First-principles data

Task: estimate the DFT (PBEsol) result for Mg3Hf4Zr2 [P-1] (at 1 GPa).
Answer: lowest zone-center optical phonon frequency (negative if imaginary) 79.28 cm⁻¹